First-principles data

formula; space group; method; result
SrSbAs; P21/m; r2SCAN+rVV10; "cell volume V 171.4 Å³; number of atoms in the cell 6"
Eu3Sb4S9; Pnma; PBE+D3; "cell volume V (64 atoms) 1489 Å³; volume per atom 23.26 Å³"
NbO2Br2; P-1; r2SCAN+rVV10; cell volume V (10 atoms) 202.4 Å³
TaSbS5; I4mm; SevenNet-l3i5 (machine-learned potential); cell volume V (Z = 2) 528.5 Å³
ZrHf3N4; P63/mmc; r2SCAN meta-GGA; "cell volume V 187.7 Å³; number of formula units Z 2"
PbSiSn2; R3m; PET-OMAD-S (machine-learned potential); "cell volume V (hexagonal axes, 12 atoms) 385.6 Å³; volume per atom 32.13 Å³"
SrSeO4; P21/c; r2SCAN0; "cell volume V 344.4 Å³; number of formula units Z 4"
CdInAsS; R3m; vdW-DF2; "cell volume V (hexagonal axes) 363.6 Å³; number of atoms in the cell 12"